formula	space group	method	result
AlCa2Sr	P4mm, No. 99	optPBE-vdW	cell volume V (Z = 1) 144.7 Å³; volume per atom 36.19 Å³
AlO3Sc	P63/mmc, No. 194	MACE-MPA-0 (machine-learned potential)	cell volume V (Z = 2) 113.1 Å³
K3MnO7Sn2	C2/c, No. 15	PBE+U	cell volume V (52 atoms) 1022 Å³
Ag2GeMgS4	I-4, No. 82	r²SCAN	cell volume V 356.8 Å³; number of atoms in the cell 16
AgPd2Sc3	P4/mmm, No. 123	MACE-MPA-0 (machine-learned potential)	cell volume V (6 atoms) 113.6 Å³
BeSe	P-3m1, No. 164	LDA	cell volume V (Z = 2) 69.89 Å³
BiPd	P63/mmc, No. 194	r²SCAN+rVV10	cell volume V (Z = 2) 89.12 Å³
OSn3	P4/mmm, No. 123	r²SCAN	cell volume V (Z = 1) 90.54 Å³; volume per atom 22.64 Å³
As2CoK2O7	P-421m, No. 113	PBE+U	cell volume V 411.4 Å³; number of atoms in the cell 24
GeO4Zr	I41/amd, No. 141	PBEsol	cell volume V 281.8 Å³; number of formula units Z 4; volume per atom 11.74 Å³
cubic CZr	-	AM05	cell volume V (8 atoms) 101.9 Å³; volume per atom 12.73 Å³
LuTaGe4	Amm2	SCAN+rVV10	cell volume V 209.3 Å³; number of formula units Z 2